DFT results

## Ta$_{2}$CN (P3m1, no. 156)
GGA-PBEsol results
remark: doubtful
cell parameter along the c axis: 5.866 Å

## hcp Zn (P6$_{3}$/mmc, no. 194), uniaxial [11$\bar{2}$0] strain of +1.2%
GGA-PBEsol results
remark: doubtful: the k-mesh, or the interpolation on it, may be too coarse
cell parameter along the c axis: 4.636 Å
D$_{calc}$: 7.701 g/cm3
average nearest-neighbour interatomic distance: 2.641 Å
distance from zinc to the closest atom in its first coordination shell: 2.641 Å
first-shell Zn bond distance (max.): 2.782 Å
mean transverse strain ε$_{trans}$: -0.282 %
expt.: unstrained Zn (hcp, P63/mmc): a = 2.66, c = 4.96 Å, density 7.1 g/cm³ (298 K)

## BaCO3 (R3m), +4.5% uniaxial strain along [0001]
r²SCAN results
remark: doubtful
cell parameter along the c axis: 9.369 Å

## ordered Sn$_{0.5}$Ge$_{0.5}$O$_{2}$ (I$\bar{4}$m2, no. 119), -4.5% (100) biaxial strain
GGA-PBEsol results
cell parameter along the c axis: 9.268 Å
D$_{calc}$: 6.175 g/cm3
average nearest-neighbour interatomic distance: 1.883 Å
distance from germanium to the closest atom in its first coordination shell: 1.820 Å
first-shell Ge bond distance (max.): 2.012 Å
lattice strain perpendicular to the (100) planes: 3.196 %

## hexagonal WC (P-6m2), +1.5% biaxial strain in the (10-10) plane
GGA-PBEsol results
cell parameter along the c axis: 2.871 Å
D$_{calc}$: 15.48 g/cm3
average nearest-neighbour interatomic distance: 2.199 Å
distance from carbon to the closest atom in its first coordination shell: 2.199 Å
first-shell C bond distance (max.): 2.213 Å
lattice strain perpendicular to the (10$\bar{1}$0) planes: -0.873 %
expt.: unstrained WC (P-6m2): density 15.7 g/cm³ (pore-free); unstrained WC (hexagonal, P-6m2): a = 2.91, c = 2.84 Å

## Sr$_{2}$NH (R$\bar{3}$m, no. 166), uniaxial [11$\bar{2}$0] strain of -1.2%
GGA-PBEsol results
cell parameter along the c axis: 18.78 Å
D$_{calc}$: 4.148 g/cm3
average nearest-neighbour interatomic distance: 2.610 Å
distance from nitrogen to the closest atom in its first coordination shell: 2.550 Å
first-shell N bond distance (max.): 2.568 Å
mean transverse strain ε$_{trans}$: 0.274 %

## GaAlO$_{3}$ (R3m, no. 160), +1.5% (0001) biaxial strain
rev-vdW-DF2 results
remark: doubtful
cell parameter along the c axis: 18.32 Å
first-shell Al bond distance (max.): 2.071 Å
lattice strain perpendicular to the (0001) planes: -6.135 %

## CaC2-type BaO$_{2}$, pressure: 2.5 GPa
GGA-PBEsol results
remark: doubtful
cell parameter along the c axis: 6.680 Å
expt.: BaO2 (CaC2 type, I4/mmm) at ambient pressure: c = 6.841 Å

## hcp Re (P6$_{3}$/mmc, no. 194), -1.5% (10$\bar{1}$0) biaxial strain
GGA-PBEsol results
cell parameter along the c axis: 4.376 Å
D$_{calc}$: 21.62 g/cm3
average nearest-neighbour interatomic distance: 2.702 Å
distance from rhenium to the closest atom in its first coordination shell: 2.702 Å
first-shell Re bond distance (max.): 2.767 Å
lattice strain perpendicular to the (10$\bar{1}$0) planes: 1.279 %
expt.: unstrained Re (hcp, P63/mmc): a = 2.761, c = 4.458 Å (X-ray diffraction); unstrained Re (hexagonal, P63/mmc): density 21 g/cm³ (293.15 K)

## defect chalcopyrite CdGa$_{2}$S$_{4}$ (I$\bar{4}$, no. 82)
GGA-PBEsol results
remark: doubtful
cell parameter along the c axis: 10.18 Å
expt.: a = 5.577, c = 10.08 Å (thiogallate)